DFT results

BiRhF6 in R-3 / HSE06+BSE / optical gap (lowest bright exciton): 3.315 eV
C4 N4 Pt1 Zn1 in P4$_{2}$/mcm, at 3 GPa / HSE06+BSE / optical gap (lowest bright exciton): 3.488 eV / refractive index at 589 nm including excitonic effects: 1.895